First-principles data

Within PET-OMat-S (machine-learned potential), L12 PdAu3 (Pm-3m) is found to have a conventional cell volume (4 atoms) of 68.81 Å³.

Mg2NbGa4 (I4/mmm) was studied in r2SCAN, where its conventional cell volume equals 257.0 Å³, its number of formula units Z equals 2 and its volume per atom equals 18.36 Å³.

Within GFN1-xTB (tight binding), orthorhombic ScB$_{5}$As$_{6}$ (Amm2, no. 38) is found to have a conventional cell volume (Z = 2) of 321.9 Å³.

Within r2SCAN, monoclinic FeNbTi$_{3}$ (C2/m, no. 12) is found to have a conventional cell volume (Z = 4) of 310.5 Å³.

Within PET-OMAD-S (machine-learned potential), orthorhombic Al$_{5}$Ga$_{3}$ (Cmmm, no. 65) is found to have a conventional cell volume (16 atoms) of 263.9 Å³.

Within PET-MAD-S 1.6 (machine-learned potential), tetragonal SnPbS$_{2}$ (P4/mmm, no. 123) is found to have a conventional cell volume (Z = 1) of 103.2 Å³.

monoclinic HfNpBa$_{2}$O$_{6}$ (C2/m, no. 12) was studied in r2SCAN+U, where its conventional cell volume equals 316.8 Å³ and its number of formula units Z equals 2.

Within HSEsol, orthorhombic zinc aluminum selenide (Pmm2, no. 25) is found to have a conventional cell volume (Z = 1) of 166.0 Å³ and a volume per atom of 23.71 Å³.

orthorhombic Sc$_{4}$GeTe$_{3}$ (Cmmm, no. 65) was studied in r2SCAN, where its conventional cell volume (16 atoms) equals 391.7 Å³.

CoRhAl (F-43m) was studied in SOGGA, where its conventional cell volume (Z = 4) equals 180.4 Å³ and its volume per atom equals 15.03 Å³.

Within EAM (force field), tetragonal Al$_{5}$CoTi$_{2}$ (P4/mmm, no. 123) is found to have a conventional cell volume of 128.0 Å³ and a number of atoms in the cell of 8.

Within r2SCAN+D4, rhombohedral BiSbTe$_{3}$ (R$\bar{3}$m, no. 166) is found to have a conventional cell volume (hexagonal axes) of 1024 Å³ and a number of atoms in the cell of 30.

CsKBe2O3 (Fmm2) was studied in r2SCAN, where its conventional cell volume equals 457.0 Å³ and its number of formula units Z equals 4.

monoclinic Ga$_{2}$Ca$_{3}$P$_{4}$ (C2/c, no. 15) was studied in MACE-MPA-0+D3(BJ) (machine-learned potential), where its conventional cell volume equals 778.8 Å³ and its number of formula units Z equals 4.

TiIrCoAl (F-43m) was studied in HSE06, where its conventional cell volume (16 atoms) equals 216.7 Å³ and its volume per atom equals 13.55 Å³.

Within r2SCAN, tetragonal RuNb is found to have a conventional cell volume (2 atoms) of 31.62 Å³.

orthorhombic MgBa$_{3}$O$_{4}$ (Pmmm, no. 47) was studied in HSE06, where its conventional cell volume (8 atoms) equals 147.0 Å³ and its volume per atom equals 18.37 Å³.

Within PET-OMat-S (machine-learned potential), rhombohedral In$_{2}$Au$_{4}$MgCa (R$\bar{3}$m, no. 166) is found to have a conventional cell volume (hexagonal axes, 24 atoms) of 498.9 Å³ and a volume per atom of 20.79 Å³.

Within r2SCAN, rhombohedral Ta$_{3}$N (R$\bar{3}$c, no. 167) is found to have a conventional cell volume (hexagonal axes, 24 atoms) of 351.8 Å³.

Within r2SCAN, Nb2AlCo5 (C222) is found to have a conventional cell volume of 202.6 Å³ and a number of formula units Z of 2.

orthorhombic Fr2AgBi (#63) was studied in r2SCAN+rVV10, where its conventional cell volume (16 atoms) equals 709.9 Å³.

Within AM05, monoclinic Sr$_{4}$GeTeI$_{2}$ (P2/m, no. 10) is found to have a conventional cell volume of 305.0 Å³ and a number of formula units Z of 1.

Within r2SCAN-L, trigonal ThLi$_{2}$N$_{2}$ (P$\bar{3}$m1, no. 164) is found to have a conventional cell volume (Z = 1) of 64.58 Å³.

tetragonal lead zirconium oxide (P4mm, no. 99) was studied in SevenNet-l3i5 (machine-learned potential), where its conventional cell volume equals 76.01 Å³ and its number of atoms in the cell equals 5.

Within PBEsol, tetragonal InPd$_{5}$Zr$_{4}$ (P4/mmm, no. 123) is found to have a conventional cell volume (10 atoms) of 180.2 Å³ and a volume per atom of 18.02 Å³.

orthorhombic KCO$_{2}$H (Cmcm, no. 63) was studied in PBEsol, where its conventional cell volume equals 272.7 Å³ and its number of atoms in the cell equals 20.

TiSiSe4 (P2) was studied in LDA+U (remark: doubtful: it relaxed to a cell whose proportions differ from the given one's by over 8%), where its conventional cell volume (Z = 3) equals 613.9 Å³ and its volume per atom equals 34.11 Å³.

Within r2SCAN, hexagonal Al$_{3}$CuSc$_{3}$Si$_{2}$ (P$\bar{6}$2m, no. 189) is found to have a conventional cell volume of 150.4 Å³ and a number of formula units Z of 1.

tetragonal AlAuSc$_{2}$ (P4/mmm, no. 123) was studied in HSE06, where its conventional cell volume equals 78.71 Å³ and its number of formula units Z equals 1.

CaBeSe2 (I-42d) was studied in PBEsol, where its conventional cell volume (Z = 4) equals 340.7 Å³.

Within optB88-vdW, trigonal Co$_{6}$NbHfTa$_{2}$Ge$_{2}$ (P3m1, no. 156) is found to have a conventional cell volume (Z = 1) of 160.0 Å³.

Within r2SCAN0, tetragonal MnRb$_{2}$Cl$_{5}$Br (I4mm, no. 107) is found to have a conventional cell volume of 500.7 Å³ and a number of atoms in the cell of 18.